Computed values

vanadium fluoride (V<sub>2</sub>F<sub>5</sub>) (#15); r2SCAN; volume of the conventional unit cell (28 atoms): 347.5 Å³
Bi3Se4 (R-3m); PBE+D3(BJ); cell volume V (hexagonal axes): 594.7 Å³; number of formula units Z: 3
Rb4SeTe (R-3m); PBEsol; unit-cell volume (hexagonal axes, 18 atoms): 823.5 Å³
barium copper vanadium sulfide (Ba<sub>2</sub>Cu<sub>3</sub>VS<sub>6</sub>) (#15); r2SCAN; unit cell volume (Z = 4): 1054 Å³; volume per atom: 21.96 Å³
kesterite-type Cu<sub>2</sub>GeSe<sub>4</sub>Zn; BLYP; unit cell volume (16 atoms): 386.4 Å³; volume per atom: 24.15 Å³
AlAsGa<sub>2</sub>InP<sub>3</sub> (#8); PBEsol; conventional cell volume (16 atoms): 352.6 Å³
Hf-W compound HfW (#221); MACE-MPA-0 (machine-learned potential); unit cell volume: 37.94 Å³; number of formula units Z: 1; volume per atom: 18.97 Å³
titanium vanadium nitride (Ti<sub>3</sub>VN<sub>2</sub>) (#74); PBEsol; conventional cell volume (Z = 4): 278.3 Å³
C<sub>5</sub>Nb<sub>2</sub>Si<sub>2</sub>Zr (#160); r²SCAN+SOC; conventional cell volume (hexagonal axes, Z = 3): 393.7 Å³; volume per atom: 13.12 Å³
BCLa<sub>2</sub>Rh<sub>6</sub> (#225); MS1; unit cell volume (40 atoms): 606.2 Å³
lithium tetrabromoaluminate (P2<sub>1</sub>/m); PBEsol; cell volume V: 357.4 Å³; number of atoms in the cell: 12
BaSrCaRuO<sub>6</sub> (F-43m); HSE06 (remark: not the ground state); cell volume (40 atoms): 562.2 Å³; volume per atom: 14.06 Å³
yttrium nitride (YN) (#194); PET-OMAD-S (machine-learned potential); unit cell volume (Z = 2): 66.95 Å³
Ni19FeO20 (C2/m); r²SCAN+U; cell volume (160 atoms): 1472 Å³; volume per atom: 9.200 Å³
AsSb<sub>3</sub>Si<sub>2</sub>Zn<sub>2</sub> (#5); r2SCAN; unit cell volume (16 atoms): 413.8 Å³
lead zirconium vanadium sulfide (Pb<sub>2</sub>ZrVS<sub>6</sub>) (#164); SevenNet-l3i5 (machine-learned potential); cell volume: 243.0 Å³; number of atoms in the cell: 10; volume per atom: 24.30 Å³